DFT results

We ran r2SCAN meta-GGA on Ru₃NiAs₈ (P2/m, #10) and found that its reflectance at 450 nm is 47 %, its reflectance at 550 nm is 46 %, its reflectance at 633 nm is 45 % and its reflectance at 650 nm is 44 %.
We ran HSE06 + SOC on GaAs0.875P0.125/In0.5625Al0.4375P on GaAs(001) and found that its CBO (second layer relative to the first layer) is 0.152 eV, its VBO (first layer relative to the second layer) is 0.650 eV, its theoretical band gap E_g of the first layer is 1.401 eV and its theoretical band gap E_g of the second layer is 2.203 eV.
We ran r2SCAN meta-GGA on MgSiTeO6 (P-31c) and found that its average Bader volume per Mg atom is 5.0 Å^3, its average Bader volume per Si atom is 2.5 Å^3, its average Bader volume per Te atom is 8.3 Å^3 and its average Bader volume per O atom is 12.7 Å^3.
We ran r2SCAN meta-GGA on Cu₂Ag₃Co(11-20) (P3m1, #156) (t_film = 8.2 Å) and found that its density of states N(E) averaged over approximately E_F ± 0.2 eV is 0.395 states/eV per atom, its spin polarisation in the vicinity of the Fermi level is -13.84 % and its largest single-site spin moment (m_max) is 2.046 Bohr magnetons.
We ran r2SCAN meta-GGA on ZnNiCe (P-62m, #189) and found that its real part ε_1 of the complex permittivity for 633 nm light is -3.0 and its imaginary dielectric function ε_2(633 nm) is 21.
We ran RPA+ on HSE06's orbitals on N migration by the interstitial mechanism in GaSb (zinc-blende, charge -1) (remark: r2SCAN's barrier changed by -0.35 eV from the smaller supercell to the larger, so it may not be converged in the cell's size; The final single points moved r2SCAN's barrier by +0.31 eV, so it depends on the k-points, or on which electronic state a run finds; HSE06's own value at that k-point differs by 0.32 eV from that with the cell's usual sampling, so the defect's levels disperse or its state differs) and found that its migration energy E_m for 3D transport is 1.21 eV.
When Sn₄Sr₄Ba₃ (Immm, #71) is calculated with r2SCAN meta-GGA, the formation energy from the elements is -0.74 eV/atom.
When a Nᵢ center in Sr₂PO₃N (Pnma, #62) is calculated with r²SCAN with HSE06 band edges, the no-phonon line energy for hole trapping by the defect in charge state -1 is 2.84 eV, the relaxation energy for hole capture in charge state -1 is 1.31 eV, the average phonon energy for hole capture in charge state -1 is 74 meV, the ΔE_b (classical, nonradiative hole capture, q = -1) is 0.45 eV, the PL peak position for radiative hole capture by the -1 charge state is 1.53 eV and the FWHM at 300 K of the luminescence from hole capture by a centre of charge -1 is 0.77 eV.